Calculations on Li3PO2S2 [P21/c] (gap: G0W0) with G0W0@r2SCAN yield a calculated least direct gap by G0W0, before the exciton of 6.31 eV.